DFT results

According to r²SCAN, Y2AcSeS3 (130) in Cmcm has an E_surf of 0.64 J m⁻².
At the r²SCAN level, the (110) surface of Cu2HfTe3 in Cc shows an E_surf of 0.14 J m⁻².